DFT results

r2SCAN gives Cu3(PO4)2 (space group R3) a cell volume (hexagonal axes, Z = 3) of 461.8 Å³.
r2SCAN gives Mo<sub>2</sub>NaO<sub>4</sub> (space group P-1) a conventional cell volume (14 atoms) of 167.9 Å³.
GFN1-xTB (tight binding) predicts that AlB<sub>3</sub>P<sub>4</sub> (space group R3m) has a volume of the unit cell (hexagonal axes, Z = 3) of 341.2 Å³.
r2SCAN predicts that Ga<sub>2</sub>Ni<sub>2</sub>Sr (space group P4/nmm) has a cell volume V (Z = 2) of 176.0 Å³ and a volume per atom of 17.60 Å³.
r2SCAN+D4 gives BaHgSe<sub>2</sub> (space group Pmc2<sub>1</sub>) a volume of the unit cell (16 atoms) of 503.0 Å³ and a volume per atom of 31.44 Å³.
SevenNet-0 (machine-learned potential) gives GeIn<sub>4</sub>N<sub>6</sub>Zn (space group Cm) a volume of the conventional unit cell (24 atoms) of 350.7 Å³ and a volume per atom of 14.61 Å³.
PET-MAD-S 1.6 (machine-learned potential) predicts that MgPb4SSe4 (space group I4/m) has a conventional cell volume of 547.5 Å³ and a number of atoms in the cell of 20.
r2SCAN predicts that AuBiPd<sub>2</sub> (space group P4/mmm) has a conventional cell volume (Z = 1) of 73.48 Å³.
PBE predicts that ZrSe2 (space group Pca21) has a conventional cell volume (12 atoms) of 283.2 Å³.
PBE gives Br<sub>3</sub>CdRb (space group Pnma) a unit cell volume of 675.6 Å³, a number of atoms in the cell of 20 and a volume per atom of 33.78 Å³.
r2SCAN predicts that AgO<sub>4</sub>V (space group C2/c) has a cell volume V (24 atoms) of 369.8 Å³ and a volume per atom of 15.41 Å³.
r2SCAN+D3(BJ) gives Se<sub>6</sub>Sn<sub>2</sub>Ti (space group C2/m) a cell volume (Z = 2) of 452.0 Å³.
MACE-MPA-0 (machine-learned potential) gives GaGeO<sub>3</sub> (space group P-31m) a conventional cell volume of 129.9 Å³ and a number of formula units Z of 2.
PBEsol gives BrClLiNa (space group Pmm2) a unit cell volume of 106.9 Å³ and a number of atoms in the cell of 4.
HSE06 gives CoFe<sub>5</sub> (space group P-62m) a unit cell volume of 57.80 Å³ and a number of atoms in the cell of 6.
r2SCAN predicts that CrInO<sub>4</sub> (space group P-3m1) has a unit-cell volume (12 atoms) of 193.5 Å³.